Calculated properties

According to HSE06 with spin–orbit coupling, YAsTe (space group Pnma, orthorhombic) has a 300 K intrinsic carrier concentration of 2.3e+20 cm^-3, a 600 K intrinsic carrier concentration of 2.8e+20 cm^-3 and a 900 K intrinsic carrier concentration of 3.5e+20 cm^-3.
At the HSE06 with spin–orbit coupling level, NaSb (space group P2_1/c, monoclinic) shows a 600 K intrinsic carrier concentration of 1.6e+16 cm^-3 and a 900 K intrinsic carrier concentration of 6.4e+17 cm^-3.
At the r2SCAN with spin–orbit coupling level, ErAlGe (space group Cmcm, orthorhombic) (remark: The undoped crystal's own electrons and holes change the coefficient by 10 μV/K or more up to 10²¹ per cm³ at 300 K, up to 10²¹ at 600 K and up to 10²¹ at 900 K, and the second set's often at heavier doping and lower temperature too. Those values hang on the overlap, and on giving electrons and holes the same relaxation time. r2SCAN can close a real gap) shows a 300 K intrinsic carrier concentration of 3e+21 cm^-3, a 600 K intrinsic carrier concentration of 3.1e+21 cm^-3 and a 900 K intrinsic carrier concentration of 3.1e+21 cm^-3.
At the HSE06 with spin–orbit coupling level, BiGeTe3 (space group P-31m, trigonal) shows a 300 K intrinsic carrier concentration of 1.4e+17 cm^-3, a 600 K intrinsic carrier concentration of 1.7e+18 cm^-3 and a 900 K intrinsic carrier concentration of 6.7e+18 cm^-3.
At the HSE06 with spin–orbit coupling level, 1T-PtS2 (space group P-3m1) shows a 600 K intrinsic carrier concentration of 6.4e+14 cm^-3 and a 900 K intrinsic carrier concentration of 9e+16 cm^-3.
According to r2SCAN with spin–orbit coupling, GaAlO2 (space group R-3m, rhombohedral) (remark: The undoped crystal's own electrons and holes change the coefficient by 10 μV/K or more up to 10¹⁹ per cm³ at 300 K, up to 10²⁰ at 600 K and up to 10²⁰ at 900 K, and the second set's often at heavier doping and lower temperature too. Those values hang on the overlap, and on giving electrons and holes the same relaxation time. r2SCAN can close a real gap. HSE06 gives these bands a gap of 0.08 eV) has a 300 K intrinsic carrier concentration of 1.9e+19 cm^-3, a 600 K intrinsic carrier concentration of 4e+19 cm^-3 and a 900 K intrinsic carrier concentration of 6.9e+19 cm^-3.
According to HSE06 with spin–orbit coupling, In4SeS3 (space group Pmn21) has a 900 K intrinsic carrier concentration of 1.5e+16 cm^-3.
According to r2SCAN with spin–orbit coupling, Cs2Pt3S4 (space group Fmmm, orthorhombic) has a 900 K intrinsic carrier concentration of 1.4e+16 cm^-3.
At the r2SCAN with spin–orbit coupling level, TmRh3C (space group Pm-3m, cubic) (remark: The undoped crystal's own electrons and holes change the coefficient by 10 μV/K or more up to 10²⁰ per cm³ at 300 K, up to 10²¹ at 600 K and up to 10²¹ at 900 K, and the second set's often at heavier doping and lower temperature too. Those values, of which some even have their sign reversed, hang on the overlap, and on giving electrons and holes the same relaxation time. r2SCAN can close a real gap. In the DFT code and without spin-orbit coupling, HSE06 gives these bands no gap) shows a 300 K intrinsic carrier concentration of 4.8e+20 cm^-3, a 600 K intrinsic carrier concentration of 5.3e+20 cm^-3 and a 900 K intrinsic carrier concentration of 7e+20 cm^-3.
At the r2SCAN with spin–orbit coupling level, AgAlSiTe4 (space group I-4, tetragonal) shows a 600 K intrinsic carrier concentration of 4.1e+14 cm^-3 and a 900 K intrinsic carrier concentration of 4.6e+16 cm^-3.